Calculations on Co2Si3P (space group P-4m2) with DFT (r2SCAN) yield an electronic DOS at the Fermi energy of 0.25 per eV per atom.
With r2SCAN+U+rVV10, we obtain for MnSn2(BO3)2 (space group C2/m) (at 300 K) a phonon frequency below which 50% of the heat is carried of 43 cm-1 and a phonon frequency below which 90% of the heat is carried of 166 cm-1.
Calculations on CsRbTcO4 (space group P21/m) with r2SCAN shifted to the HSE06 gap yield a long-wavelength index of refraction of 1.81, an electronic contribution to the dielectric constant of 3.28, a real part of the complex refractive index at 589 nm of 1.80, a Δn(λ → ∞) of 0.049, a birefringence at a wavelength of 589 nm of 0.142 and a direct optical absorption onset E_onset at 1 μm⁻¹ of 1.85 eV.
Calculations on Y3Pd20P6 (space group Fm-3m) with DFT (r2SCAN) yield an EPC constant λ of 0.52, a Σλ_ν/λ for the three lowest phonon branches (ν = 1–3) of 15 %, a SC transition temperature (Tc) of 0.98 K, an anisotropic Tc of 1.0 K, a McMillan superconducting critical temperature of 1.2 K and a Tc (Allen-Dynes) of 1.2 K.
Calculations on a V_Al[0] center (next to 6 Al, 3 Cu and 3 Ni) in Ni2CuAl2 (space group R3m) (35-atom cell) with hybrid DFT (HSE06) yield an electronic DOS in a window of about ±0.4 eV centered on the Fermi energy of 0.350 states/eV per atom.
With HSE12s, we obtain for Mg3Zn2CdSe3Te3 (space group Cm) a calculated bandgap of 2.3 eV.
With DFT (r2SCAN), we obtain for InTaF3 (space group P1) a magnetization M of 0.0 μB per atom.
With DFT (r2SCAN), we obtain for Sc6NiIn2 (space group P-62m) an absorptive part of the interband relative permittivity at 0.5 eV of 30, an absorptive part of the interband relative permittivity at 0.75 eV of 24, an absorptive part of the interband relative permittivity at 1 eV of 27, an absorptive part of the interband relative permittivity at 1.25 eV of 23, an absorptive part of the interband relative permittivity at 1.5 eV of 18 and an absorptive part of the interband relative permittivity at 2 eV of 13.